* monoclinic NbSnS3Se (space group Pm, #6): r2SCAN+rVV10 cell volume V (6 atoms) 138.0 Å³